r2SCAN run on lanthanum magnesium tin oxide La2MgSnO6 (space group R-3) finished: unit cell volume (hexagonal axes, 30 atoms) = 386.7 Å³
r2SCAN+rVV10 run on Cu2SnPS4F (space group P2) finished: unit cell volume = 681.8 Å³, number of formula units Z = 4
r2SCAN+U run on barium cobalt titanium oxide Ba2CoTi2O7 (space group P-42_1m) finished: unit cell volume = 409.2 Å³, number of formula units Z = 2
LAK run on beta-Ag8SnSe6 (remark: it relaxed far from the starting structure) finished: unit cell volume (Z = 2) = 761.7 Å³, volume per atom = 25.39 Å³
r2SCANh run on calcite-type GaBO3 (space group R-3c) finished: volume of the conventional unit cell (hexagonal axes, 30 atoms) = 254.7 Å³
MS0 run on strontium lutetium bismuth oxide Sr2LuBiO6 (space group C2/m) finished: volume of the unit cell (Z = 2) = 295.3 Å³
PET-OMat-S (machine-learned potential) run on intermetallic BaPtZn2Sn (space group I4mm) finished: unit cell volume = 240.5 Å³, number of formula units Z = 2, volume per atom = 24.05 Å³
PBEsol run on MgAg6Cl8 (space group Fm-3m) finished: volume of the conventional unit cell = 1279 Å³, number of formula units Z = 4